{"formula": "MgFeO₂", "sg": "Pmmm", "xc": "PBEsol", "heat of formation [eV atom⁻¹]": -1.83}
{"formula": "molybdenum mononitride (MoN)", "sg": "P6₃/mmc", "case": "at 6 GPa", "xc": "PBEsol+DMFT", "largest long-lived d-shell local moment in the paramagnetic state [μ_B]": 0.109, "highest instantaneous on-site magnetic moment of the d electrons [μ_B]": 1.666, "mass enhancement factor": 1.109}
{"formula": "RaSr(O₂)₂", "sg": "C2/m", "xc": "r²SCAN + SOC", "VB spin splitting [meV]": 0.00, "linear-in-k valence-band spin-splitting parameter [eV Å]": 0.00, "spin-orbit-induced spin splitting in the conduction band [meV]": 0.00, "k-linear conduction-band spin-splitting coefficient [eV Å]": 0.00}
{"formula": "CaLa₃Rh₂Si₆", "sg": "P6/mmm", "xc": "r2SCAN", "Ca 3d partial density of states at the Fermi level per eV per Ca atom": 0.23, "La 5d partial density of states at the Fermi level per eV per La atom": 0.39, "La 4f partial density of states at the Fermi level per eV per La atom": 0.051, "Rh 4d partial density of states at the Fermi level per eV per Rh atom": 0.39, "Si 3p partial density of states at the Fermi level per eV per Si atom": 0.22}
{"formula": "schneiderhöhnite (Fe₄As₅O₁₃)", "xc": "r²SCAN+U", "energy above the convex hull [meV/atom]": 0.0, "density [g/cm^3]": 4.44, "measured": "density 4.3 g/cm³ (schneiderhöhnite)"}
{"formula": "Ba₆Y₂Al₄O₁₅", "sg": "P2/c", "xc": "HSE06", "computed VBM–CBM gap [eV]": 5.55}
{"formula": "CoCuInBi (110) surface", "sg": "Pmc2₁", "case": "16.1 Å slab", "xc": "r2SCAN", "net spin moment [Bohr magnetons per atom]": 0.31}
{"formula": "ordered Rb₀.₅Na₀.₅ZnP", "sg": "P3̄m1", "case": "P-site C (CP)", "xc": "r²SCAN with HSE06 band edges", "zero-phonon line energy E_ZPL for capture of an electron by the defect with charge 0 [eV]": 1.22, "lattice relaxation energy for electron capture by the 0 charge state [eV]": 0.30, "⟨ħω⟩ (e⁻ capture, initial q = 0) [meV]": 26, "lower bound on the Huang–Rhys factor S for electron capture in charge state 0": 11.6, "classical ΔEb for nonradiative electron capture at charge 0 [eV]": 0.71, "emission maximum assuming radiative electron capture by a center of charge 0 [eV]": 0.92}